r2SCAN gives Ni₄AlSi in Pmn2₁, No. 31 a conventional cell volume (Z = 2) of 130.6 Å³ and a volume per atom of 10.88 Å³.
PBEsol predicts that ordered Hf₀.₅Zr₁.₅Pd in P4mm, No. 99 has a volume of the conventional unit cell of 115.6 Å³, a number of atoms in the cell of 6 and a volume per atom of 19.27 Å³.
PET-OMat-S (machine-learned potential) predicts that MgZrHg₆ in P6̄m2, No. 187 has a volume of the unit cell of 179.2 Å³ and a number of atoms in the cell of 8.
r2SCAN predicts that RbAlS₂ in Ama2, No. 40 has a volume of the unit cell (Z = 4) of 508.1 Å³.